Computed values

compound & symmetry & functional & remark & result \\
\hline
BeZnGe$_2$N$_4$ & I$\bar{4}$2m, #121 & DFT (r2SCAN) & - & magnetic moment per formula unit 0.00 μB \\
CuLiTe & P6$_3$mc, #186 & r2SCAN+rVV10 & - & net magnetic moment 0.00 μB per formula unit \\
Sc4Te5S & C2/m & r2SCAN+rVV10 & - & total magnetic moment 0.00 μB per formula unit \\
Cr$_2$ThSi$_2$ & I4/mmm, #139 & DFT (r2SCAN) & - & magnetic moment 0.00 μB/formula unit \\
Al$_3$Co$_4$Nb & I4/mmm, #139 & r2SCAN+rVV10 & another spin order may be lower & net moment 2.25 μB/formula unit \\
MnBr$_2$ & I$\bar{4}$2d, #122 & r2SCAN+U+rVV10 & - & magnetic moment 0.00 μB per formula unit \\
TaZrTi2O8 & P422 & LAK & another spin order may be lower & net magnetic moment 1.00 μB per formula unit \\
Mn$_3$Mg$_3$Se$_4$Te$_2$ & P3m1, #156 & PBEsol+SOC & not the ground state & magnetic moment per formula unit 14.94 μB \\